Ag2ZnSnS4 [#7], (001) biaxial strain, ε = -0.75%
functional: DFT (r2SCAN)
remark: without LO-TO splitting
top zone-centre optical mode: 354 1/cm

CH3Br [#36]
functional: rVV10
remark: without LO-TO splitting
top zone-centre optical mode: 3111 1/cm

KSbTe2 [#99]
functional: PET-OMat-S (machine-learned potential)
remark: without LO-TO splitting
top zone-centre optical mode: 198 1/cm

AgSbTe [#12]
functional: DFT (PBEsol)
remark: without LO-TO splitting
top zone-centre optical mode: 184 1/cm

AuInI4 [#82]
functional: MACE-MPA-0 (machine-learned potential)
remark: without LO-TO splitting
top zone-centre optical mode: 160 1/cm

Cu2HgGeSe2S2 [#42]
functional: DFT (r2SCAN)
remark: without LO-TO splitting
top zone-centre optical mode: 338 1/cm

Cu2Nb8O21 [C2/m]
functional: DFT (r2SCAN)
remark: without LO-TO splitting
top zone-centre optical mode: 906 1/cm

Al2BP3O12 [#176]
functional: r2SCANh
remark: without LO-TO splitting
top zone-centre optical mode: 1446 1/cm

InAl2As3 [#44]
functional: DFT (PBEsol)
remark: without LO-TO splitting
top zone-centre optical mode: 351 1/cm

ZrPd2 [#139], using the TiPd2 cell parameters
functional: WC
remark: without LO-TO splitting
top zone-centre optical mode: 223 1/cm

LiAg3 [#221]
functional: DFT (r2SCAN)
remark: without LO-TO splitting
top zone-centre optical mode: 294 1/cm

BaHfSb2O8 [C2/m]
functional: MACE-MPA-0 (machine-learned potential)
remark: without LO-TO splitting
top zone-centre optical mode: 812 1/cm

KIBr2 [#166]
functional: HSEsol
remark: without LO-TO splitting
top zone-centre optical mode: 173 1/cm

Na2AlGaSSe3 [#1]
functional: MACE-MPA-0 (machine-learned potential)
remark: without LO-TO splitting
top zone-centre optical mode: 397 1/cm

MnGaAl2 [#139]
functional: DFT (PBEsol)
remark: without LO-TO splitting
top zone-centre optical mode: 391 1/cm

RhBiSe [#198]
functional: PET-MAD-S 1.6 (machine-learned potential)
remark: without LO-TO splitting
top zone-centre optical mode: 217 1/cm

MgZr3 [#139], (001) biaxial strain, ε = +1.5%
functional: DFT (LDA)
remark: without LO-TO splitting
top zone-centre optical mode: 268 1/cm

TeAsCl [P63mc], +2.4% uniaxial strain along [1-100]
functional: r2SCAN+D3(BJ)
remark: without LO-TO splitting
top zone-centre optical mode: 258 1/cm

Pb2CrWO6 [#225]
functional: CHGNet 0.3.0 (machine-learned potential)
remark: without LO-TO splitting
top zone-centre optical mode: 735 1/cm

CsRbAu2Te2Se4 [#5], uniaxial strain ε = +0.5% along [100]
functional: DFT (PBEsol)
remark: without LO-TO splitting
top zone-centre optical mode: 230 1/cm

VMoFe2 [#123]
functional: DFT (r2SCAN)
remark: without LO-TO splitting
top zone-centre optical mode: 312 1/cm